BSE on r²SCAN gives CaF8In2 (C2/m) (element: F, site: F1) a Bethe-Salpeter exciton binding energy Eb of the first F 1s absorption peak of 2.2 eV and a F K-edge XLD of 2.53 Mb.